DFT results

Formula & Symmetry & Case & Theory & Formation energy [eV/atom] \\
\hline
Pd$_6$FeZr & P4/mmm & - & r²SCAN & -0.50 \\
Pd$_{32}$O & P-43m & spin-paired calculation & r²SCAN & 0.03 \\
SnTiRh$_2$ & I4/mmm & - & LAK & -0.70 \\
AlAsSe$_3$ & C2/m & - & r2SCAN+rVV10 & -0.48 \\
ScCsO$_2$ & I-42d & - & r²SCAN & -2.92 \\
SbAsSSe$_2$ & C2/m & - & r2SCAN+D3(BJ) & -0.20 \\
NbTa$_2$Sb & Ama2 & - & PBEsol & -0.21 \\
ZnNi$_3$Hf$_2$ & P4mm & - & r²SCAN & -0.40 \\